non-crystalline Si-Y-K-Ca-O (cation ratio Si:Y:K:Ca = 52:29:13:6)
functional: r2SCAN+rVV10
remark: a learned potential made the glass
constant-volume specific heat (harmonic approximation, 100 K): 0.257 J/(g K)
constant-volume specific heat (harmonic approximation, 150 K): 0.378 J/(g K)
constant-volume specific heat (harmonic approximation, 200 K): 0.471 J/(g K)
constant-volume specific heat (harmonic approximation, 250 K): 0.544 J/(g K)
constant-volume specific heat (harmonic approximation, 300 K): 0.603 J/(g K)
constant-volume specific heat (harmonic approximation, 400 K): 0.687 J/(g K)